Crystal & Space group & Method & Result \\
\hline
In1 K2 O12 Pu3 & C2, monoclinic & DFT (r2SCAN) & unit cell volume (36 atoms) 654.1 Å³; volume per atom 18.17 Å³ \\
zincblende aluminum phosphide & F-43m, cubic & GFN1-xTB (tight binding) & unit cell volume 172.0 Å³; number of atoms in the cell 8 \\
B7 Cd2 Ni7 & Cmcm, orthorhombic & DFT (r2SCAN) & unit cell volume (64 atoms) 605.4 Å³; volume per atom 9.460 Å³ \\
Ba1 Pb2 S3 & P-3m1, trigonal & DFT (LDA) & unit cell volume 161.5 Å³; number of atoms in the cell 6 \\
zirconium monotelluride & F-43m, cubic & PET-OMat-S (machine-learned potential) & unit cell volume (Z = 4) 275.5 Å³ \\
cesium copper trichloride & C2/m, monoclinic & r2SCAN+rVV10 & unit cell volume 522.6 Å³; number of formula units Z 4 \\
Al1 Co2 Ge1 & P-6m2, hexagonal & DFT (r2SCAN) & unit cell volume (4 atoms) 49.52 Å³; volume per atom 12.38 Å³ \\
Al3 Ga5 Se7 Te1 & P3m1, trigonal & rev-vdW-DF2 & unit cell volume 411.2 Å³; number of atoms in the cell 16 \\
Ga2 S2 Se3 & Cm, monoclinic & rev-vdW-DF2 & unit cell volume (14 atoms) 328.1 Å³ \\
Bi8 O42 Ru6 Sr7 & P3, trigonal & DFT (r2SCAN) & unit cell volume (Z = 1) 951.3 Å³ \\
I1 K1 O6 Pt1 & P312, trigonal & DFT (r2SCAN) & unit cell volume 140.0 Å³; number of formula units Z 1 \\
titanium & Fm-3m, cubic & EAM (force field) & unit cell volume 71.72 Å³; number of atoms in the cell 4 \\
Ba2 O1 Te1 & R-3m, rhombohedral & SevenNet-0 (machine-learned potential) & unit cell volume (hexagonal axes) 379.4 Å³; number of formula units Z 3 \\
dinickel boride & I4/mcm, tetragonal & DFT-PBE & unit cell volume (Z = 4) 105.3 Å³ \\
In1 Mn1 Sn1 & P4/nmm, tetragonal & DFT (r2SCAN) & unit cell volume 133.3 Å³; number of formula units Z 2; volume per atom 22.21 Å³ \\
Br5 Mn4 P1 & C2/m, monoclinic & r2SCAN+U+rVV10 & unit cell volume 476.4 Å³; number of atoms in the cell 20 \\